{"compound": "V2Pd8NiRu", "space_group": "No. 12", "system": "ε_[010] = +1.6%, uniaxial", "method": "r2SCAN meta-GGA", "largest Pd–ligand distance in the first coordination shell [Å]": 2.815, "⟨ε_⊥⟩ [%]": -0.542}